Simulation summary

Formula & Symmetry & Method & Spectral bandwidth of optical hyperbolicity [eV] & Chroma in the L*a*b* color space & Lightness index L* & a* & b* component in CIE L*a*b* color space & Minimum plasma frequency over polarization directions [eV] \\
\hline
Ca$_{3}$Rh$_{2}$Bi$_{3}$ & Cmcm, no. 63 & r2SCAN & 0.00 & 7 & 71 & 4 & 5 & 2.35 \\
Ho$_{3}$Sc$_{2}$Al$_{4}$ & P6$_{3}$/mcm, no. 193 & r2SCAN & 0.00 & 9 & 77 & 3 & 8 & 1.67 \\
Fe$_{12}$As$_{5}$ & R32, no. 155 & r2SCAN+rVV10 & 0.00 & 4 & 78 & 1 & 4 & 1.39 \\
RhCu$_{2}$Al$_{7}$ & P4/mnc, no. 128 & r2SCAN & 0.00 & 3 & 83 & 1 & -3 & 2.85 \\
Zr$_{5}$Sn$_{3}$B & P6$_{3}$/mcm, no. 193 & r2SCAN & 0.00 & 4 & 77 & -3 & 3 & 1.90 \\